Crystal; Space group; Functional; Remark; Net moment [μB/formula unit]
Co7Ni2; #162; v2-sregTM; -; 13.30
KPHF5; #129; DFT-r2SCAN; -; 0.00
Zr4Co2N; #227; DFT-r2SCAN; -; 0.00
Ca10(AsO4)6(O2); P-3; DFT-HSE06; -; 0.00
W2SiP; #187; DFT-r2SCAN; -; 0.00
Li2WO4; #5; DFT-r2SCAN; -; 0.00
Mn3Si; #223; PBEsol+SOC; other calculations of this phase find no net moment; 1.60
D03 Fe3Al; -; HSEsol; -; 8.13
Hf5C4O; C2/m; DFT-r2SCAN; -; 0.00
Sc3Cu3Sb4; #220; DFT-r2SCAN; -; 0.00
Sr2ZnCoO4; #26; DFT-HSE06; -; 0.00
Ca2TiReO6; #14; DFT-r2SCAN; -; 0.00